Simulation summary

## CuIn2PS2 (space group I-4m2)
r²SCAN+rVV10 results
cell volume (12 atoms): 269.3 Å³

## orthorhombic MgNiGe2 (space group Pbam)
r2SCAN results
conventional cell volume: 745.0 Å³
number of formula units Z: 12
volume per atom: 15.52 Å³

## 2H-tin disulfide (space group P-3m1)
CHGNet 0.3.0+D3(BJ) (machine-learned potential) results
volume of the unit cell (3 atoms): 67.57 Å³

## Ba4H4Se4I3Br (space group Cm)
r2SCAN results
cell volume V (Z = 2): 1112 Å³

## Na2Cu2TiSe4 (space group Pm)
PBE results
unit cell volume (18 atoms): 424.1 Å³

## tetragonal NaAlSnSe4 (space group I-4)
SCAN results
volume of the unit cell (14 atoms): 410.1 Å³

## orthorhombic Mg2Pd2Al (space group Immm)
EAM (force field) results
remark: doubtful: it relaxed to a cell whose proportions differ from the given one's by over 8%
volume of the conventional unit cell (Z = 2): 191.8 Å³
volume per atom: 19.18 Å³

## α-boron
CHGNet 0.3.0 (machine-learned potential) results
volume of the unit cell (hexagonal axes, 36 atoms): 263.1 Å³
volume per atom: 7.309 Å³